First-principles data

compound & symmetry & method & result \\
\hline
orthorhombic Zn2NaKP2 & No. 51 & r²SCAN+rVV10 & unit cell volume (12 atoms) 263.0 Å³ \\
monoclinic ZrRb2F4Cl2 & No. 12 & SevenNet-0 (machine-learned potential) & unit cell volume 425.2 Å³; number of formula units Z 2 \\
Sn3Ge3N8 & C2 & PBE & unit cell volume (28 atoms) 374.5 Å³ \\
triclinic AuAgIn2As4 & No. 2 & r2SCAN & unit cell volume (8 atoms) 180.8 Å³ \\
triclinic FeO & No. 2 & r2SCAN & unit cell volume 77.04 Å³; number of formula units Z 4 \\
tetragonal Cs2I3BrF2 & No. 107 & PET-MAD-S 1.6 (machine-learned potential) & unit cell volume (16 atoms) 602.9 Å³ \\
trigonal NiMnAsBr & No. 156 & PET-OMat-S (machine-learned potential) & unit cell volume 79.69 Å³; number of atoms in the cell 4 \\
tetragonal TiAs & No. 129 & MS1 & unit cell volume (Z = 2) 67.52 Å³; volume per atom 16.88 Å³ \\
Ti4CoCu3 & P4mm & PBEsol & unit cell volume (8 atoms) 108.4 Å³ \\
triclinic BiInRb2Br4Cl2 & No. 1 & PBEsol & unit cell volume (10 atoms) 371.1 Å³ \\
triclinic AuPS4 & No. 2 & r²SCAN+rVV10 & unit cell volume 306.4 Å³; number of formula units Z 2; volume per atom 25.53 Å³ \\
cubic Cu4AgSc & No. 216 & PET-OMat-S (machine-learned potential) & unit cell volume 340.6 Å³; number of atoms in the cell 24 \\
hexagonal MoSiC2 & No. 186 & PET-MAD-S 1.6 (machine-learned potential) & unit cell volume 92.29 Å³; number of atoms in the cell 8 \\
monoclinic OsLiCs2O6 & No. 8 & r2SCAN & unit cell volume 359.6 Å³; number of atoms in the cell 20 \\
rhombohedral SnGeO3 & No. 155 & PBE & unit cell volume (hexagonal axes, 30 atoms) 388.0 Å³; volume per atom 12.93 Å³ \\
monoclinic CdPb2O2Cl2 & No. 12 & rVV10 & unit cell volume (Z = 2) 310.1 Å³ \\